Calculated properties

orthorhombic RbBa2YTe4 (Cmmm, orthorhombic) by r²SCAN+rVV10 → conventional cell volume 646.1 Å³, number of formula units Z 2